DFT results

P-6m2 MoP(10-10) on I-42m V3S(110) / r2SCAN+rVV10 / work of separation: 3.72 J m-2 / minimum interfacial distance: 2.36 Å / contact potential difference Φ(MoP) − Φ(V3S): 1.84 eV
hexagonal Al5C3N (space group P6_3/mmc, hexagonal), point defect N_i, at the chemical potential limit most favorable to the defect / r2SCAN with HSE06 band edges / formation energy at the VBM for charge state -1: 5.17 eV
Ni2CuZn (space group Cm) / DFT-r2SCAN / absorption cross section per unit volume of a small sphere in water from 400 to 700 nm: 19 μm²/μm³ / absorption cross section per unit volume of a small sphere in water from 700 to 1350 nm: 5.0 μm²/μm³
monoclinic ordered Hg0.25Zn0.75S (space group Pm, monoclinic), point defect As_S (site 3 of 4), site fraction 1/16 / DFT-PBEsol / substitution energy: 2.50 eV
amorphous Al0.45Sr0.33Hf0.22O1.445 / r2SCAN+rVV10 (remark: a learned potential made the glass) / material density: 5.01 g/cm3
trigonal AlIrO6Sc (space group P-31c, trigonal) / DFT-r2SCAN / formation energy per atom: -2.27 eV per atom
monoclinic CaRh3 (space group C2/m, monoclinic) / DFT-r2SCAN / formation energy per atom: -0.28 eV per atom
largely disordered BeRh on ZrO2, with 4.5 O/nm² at the interface / DFT-r2SCAN (remark: a learned potential made the glass) / work function of the separated electrode: 5.039 eV
orthorhombic erbium orthoferrite (space group Pnma, orthorhombic) / r2SCAN+D4 (remark: 4f moments left out) / spin contribution to the Fe magnetic moment: 3.79 Bohr magnetons; vs measured: ordered moment = 4.62 μB (orthorhombic perovskite, powder, for Fe, neutron diffraction)
monoclinic ordered K0.5Na0.5TlI2 (space group P2/m, monoclinic) / MACE-MPA-0 (machine-learned potential) / min. optical phonon freq. at Γ (imag. as negative): 22.36 cm^-1
Ti3Ru2Sn3 (space group P-62m) / DFT-r2SCAN / Fermi-level density of states g(EF) in the presence of SOC: 0.36 per eV per atom
rock-salt BaSe (space group Fm-3m) / r2SCAN+rVV10 and r2SCAN / frequency of the strongest IR mode: 111 cm^-1 / integrated IR intensity (strongest peak): 376 km/mol / total infrared intensity: 376 km/mol / largest ωLO among the polar modes: 175 cm^-1; vs measured: zone-centre LO phonon = 156 cm⁻¹